DFT results

Mn<sub>6</sub>MgLiO<sub>8</sub> (space group Fm-3m), double counting: following, kelvin: 600
functional: PBEsol+DMFT at 600 K, paramagnetic
paramagnet's gap by DMFT: 0.0 eV
paramagnet's largest lasting local moment along one axis by DMFT: 4.7 μB
largest instantaneous local moment along one axis by DMFT: 4.72 μB